Formula	System	Method	Remark	Result
a-HfSiNO (atomic ratio Hf:Si:N:O = 18.2:18.2:18.2:45.5)	C$_\text{i}$ center	HSE	this method missed its lab check in oxides; a learned potential made the glass	standard deviation over sites of the vertical charge transition level above the VBM, charge +3 to +2 0.56 eV; standard deviation over sites of the vertical charge transition level above the VBM, charge +2 to +1 0.35 eV; standard deviation over sites of the vertical charge transition level above the VBM, charge +1 to +2 0.77 eV; standard deviation over sites of the vertical charge transition level above the VBM, charge +1 to 0 0.45 eV; standard deviation over sites of the vertical charge transition level above the VBM, charge 0 to +1 0.70 eV; standard deviation over sites of the vertical charge transition level above the VBM, charge -1 to 0 0.54 eV
amorphous La2Si2O7	Sn on Si's site	HSE	this method missed its lab check; a learned potential made the glass	standard deviation over sites of the vertical charge transition level above the VBM, charge 0 to -1 0.19 eV; standard deviation over sites of the vertical charge transition level above the VBM, charge -1 to 0 0.36 eV; standard deviation over sites of the vertical charge transition level above the VBM, charge -1 to -2 0.30 eV; standard deviation over sites of the vertical charge transition level above the VBM, charge -2 to -1 0.59 eV
a-ZrAlO (atomic ratio Zr:Al:O = 18.2:18.2:63.6)	Zr$_\text{Al}$ center	HSE	this method missed its lab check; a learned potential made the glass	standard deviation over sites of the vertical charge transition level above the VBM, charge 0 to +1 0.21 eV
amorphous HfAl2O5	interstitial Cl	HSE	this method missed its lab check; a learned potential made the glass	standard deviation over sites of the vertical charge transition level above the VBM, charge +1 to 0 0.41 eV; standard deviation over sites of the vertical charge transition level above the VBM, charge 0 to -1 0.72 eV